Simulation summary

[PBEsol] NiHg in Pm-3m, #221: ωln = 8.9 meV, λ⟨ω²⟩ = 35 meV²